Calculated properties

r2SCAN meta-GGA predicts that Ti2Ta (P6/mmm) has a cell volume V (3 atoms) of 52.19 Å³.

r2SCAN meta-GGA predicts that RhGe3BP4 (P1) has a cell volume V of 147.7 Å³ and a number of atoms in the cell of 9.

GGA-PBEsol predicts that hafnium phosphide (Hf4P5) (I4/m, tetragonal) has a cell volume V (18 atoms) of 341.2 Å³.

PET-OMat-S+D3(BJ) (machine-learned potential) predicts that triclinic tetrathiafulvalene (C6H4S4) has a cell volume V of 788.3 Å³ and a number of formula units Z of 4.

GGA-PBEsol predicts that zirconium ruthenium nitride (ZrRuN) (P4/nmm, tetragonal) has a cell volume V of 75.43 Å³ and a number of atoms in the cell of 6.

GGA-PBE predicts that chalcopyrite silver indium telluride has a cell volume V of 560.6 Å³ and a number of formula units Z of 4.

GGA-PBE predicts that TaAsP (P2/m, monoclinic) has a cell volume V of 206.6 Å³ and a number of formula units Z of 4.

HSE06 hybrid DFT predicts that cesium monouranate (Cs2UO4) (I4/mmm, tetragonal) has a cell volume V of 292.8 Å³, a number of formula units Z of 2 and a volume per atom of 20.92 Å³.